Calculated properties

formula & space group & theory & remark & result \\
\hline
In3Ga3PAs5 & Pmm2 & HSE06 & - & volume of the conventional unit cell (Z = 1) 301.8 Å³ \\
La$_4$FeOsRh$_2$Si$_8$ & Cm & PBEsol & - & volume of the conventional unit cell (Z = 2) 585.1 Å³ \\
pyrite PdSe$_2$ & - & MACE-MPA-0 (machine-learned potential) & - & volume of the conventional unit cell 245.0 Å³; number of formula units Z 4; volume per atom 20.41 Å³ \\
NaBiSTe & R3m & PBEsol & - & volume of the conventional unit cell (hexagonal axes) 330.7 Å³; number of formula units Z 3 \\
monoclinic Rb$_2$MoO$_4$ & - & r2SCAN & - & volume of the conventional unit cell 567.0 Å³; number of atoms in the cell 28; volume per atom 20.25 Å³ \\
BaMgAuSi$_2$ & I$\bar{4}$m2 & PBEsol & - & volume of the conventional unit cell (Z = 2) 214.4 Å³ \\
Sc$_2$Ni$_4$AlSi$_3$ & P$\bar{4}$m2 & PBEsol & - & volume of the conventional unit cell (Z = 1) 137.8 Å³ \\
InAlN2 & P3m1 & r2SCAN & - & volume of the conventional unit cell 51.68 Å³; number of formula units Z 1 \\
rock-salt GeC & Fm$\bar{3}$m & PBEsol & - & volume of the conventional unit cell (Z = 4) 81.82 Å³; volume per atom 10.23 Å³ \\
CsLuSeBr$_2$ & Pnma & r²SCAN+rVV10 & - & volume of the conventional unit cell (20 atoms) 657.0 Å³; volume per atom 32.85 Å³ \\
NiIn$_3$O$_6$ & Ibca & r²SCAN+U & - & volume of the conventional unit cell 976.0 Å³; number of formula units Z 8 \\
Mn3Fe9CoNi2 & Cm & PBEsol & doubtful & volume of the conventional unit cell 305.3 Å³; number of atoms in the cell 30 \\
Ti$_4$NbRuC$_3$N$_3$ & Pm & PBEsol & - & volume of the conventional unit cell 118.5 Å³; number of atoms in the cell 12 \\
TiNiAl$_6$ & C2/m & PET-OMat-S (machine-learned potential) & - & volume of the conventional unit cell (Z = 2) 240.6 Å³ \\
Rb$_2$O$_6$BrCl & Cm & PBEsol & - & volume of the conventional unit cell 349.7 Å³; number of atoms in the cell 20; volume per atom 17.49 Å³ \\
Ti$_2$WAl$_5$ & P4/mmm & EAM (force field) & - & volume of the conventional unit cell 136.0 Å³; number of atoms in the cell 8; volume per atom 16.99 Å³ \\